* MgSrF4 (space group Cmc21): r²SCAN+rVV10 density 3.98 g/cm³, energy above competing phases 16 meV/atom, cohesive energy 5.28 eV/atom; vs observed: MgSrF4 (Cmcm): density 3.9 g/cm³ (X-ray density, X-ray powder diffraction)